First-principles data

| Compound | Symmetry | Method | Result |
|---|---|---|---|
| trigonal Pu2TlO6 | P312, trigonal | r2SCAN+U | mean Bader basin volume (Tl) 17.2 Å³; mean Bader basin volume (Pu) 15.8 Å³; mean Bader basin volume (O) 14.0 Å³ |
| rhombohedral MnOF | R-3m, rhombohedral | r2SCAN+U | mean Bader basin volume (Mn) 8.2 Å³; mean Bader basin volume (O) 11.7 Å³; mean Bader basin volume (F) 10.5 Å³ |
| Al2IrO6 | P42/mnm | r2SCAN | mean Bader basin volume (Al) 3.2 Å³; mean Bader basin volume (Ir) 10.5 Å³; mean Bader basin volume (O) 11.4 Å³ |
| trigonal UGaCsI6 | P-31c, trigonal | r2SCAN+U | mean Bader basin volume (Cs) 42.6 Å³; mean Bader basin volume (Ga) 24.4 Å³; mean Bader basin volume (U) 22.1 Å³; mean Bader basin volume (I) 55.2 Å³ |